Simulation summary

compound, symmetry, system, theory, result
ordered Cd₀.₇₅Zn₀.₂₅Se, "P4̄3m, #215", -, DFT-HSE06, "calculated smallest direct band-gap energy Eg,dir 1.70 eV; calculated fundamental gap including spin–orbit effects 1.56 eV; calculated SOC-corrected minimum direct gap 1.56 eV"
Co-Ir compound Co₃Ir, "Pmm2, #25", -, DFT-r2SCAN, Co–Co nearest-neighbor distance 2.48 Å; nearest-neighbour bond length d(Co–Ir) 2.54 Å
R-3m Bi2Te3(0001) on F-43m GaN(110), -, -, r²SCAN+rVV10 with HSE06 band edges, conduction-band offset (Bi₂Te₃ minus GaN) -1.97 eV
potassium plutonium chloride (K₂PuCl₅), "Pnma, #62", -, r²SCAN+U, Vzz(K) 0.85 ×10²¹ V/m²; potassium electric field gradient (EFG) asymmetry parameter 0.96; absolute value of the nuclear quadrupole coupling constant of potassium 1.23 MHz; highest nuclear quadrupole resonance frequency of potassium 0.705 MHz
Ba-Pd-Pt-Ga compound BaPdPtGa₂, "I4̄m2, #119", -, DFT-r2SCAN, "unscreened plasma frequency 5.02 eV; rms Fermi velocity ⟨v_F²⟩^(1/2) 6.94 ×10⁵ m/s; electrical resistivity times electron MFP 14.4 ×10⁻¹⁶ Ω m²; ħω_p,min 4.38 eV; highest plasma frequency ωp in any direction 5.32 eV; figure of merit ρλ along the optimal transport axis 12.9 ×10⁻¹⁶ Ω m²"
K2Co3AcF12, R-3, -, r²SCAN+U, Fermi-level density of states g(EF) in the presence of SOC 0.30 per eV per atom
SrCuAs2, P4/nmm, -, DFT-r2SCAN, formation enthalpy -0.67 eV per atom
triclinic rubidium niobate (0 1 0), -, "terminated by a half layer of Rb, with O beneath, from the bulk band edges", DFT-HSE06, E_vac − E_CBM -0.38 eV
CaInMoF6, P-31c, -, r²SCAN+U, In 5s electron count per atom (filled states) 1.9; occupied In 5s band centre relative to the VBM -1.34 eV; In 5p electron count per atom (filled states) 0.3; occupied In 5p band centre relative to the VBM -4.87 eV; Mo 4d electron count per atom (filled states) 3.9; occupied Mo 4d band centre relative to the VBM -2.81 eV
Hg-Al compound HgAl₂, "Fm3̄m, #225", in the AuAl₂ lattice, DFT-r2SCAN, mean nearest-neighbor separation 2.603 Å; avg. NN distance at the Hg site (8 neighbors) 2.603 Å
ordered Hf₀.₇₅Zr₀.₂₅V₂, "P3m1, #156", -, DFT-r2SCAN, Vzz(Zr) -2.93 ×10²¹ V/m²; zirconium electric field gradient (EFG) asymmetry parameter 0.00; absolute value of the nuclear quadrupole coupling constant of zirconium 12.5 MHz; highest nuclear quadrupole resonance frequency of zirconium 3.74 MHz
Ca-Pd-Sn compound Ca₄PdSn₈, "Pmm2, #25", -, DFT-r2SCAN, 450 nm reflectance 52 %; 550 nm reflectance 61 %; 633 nm reflectance 69 %; 650 nm reflectance 71 %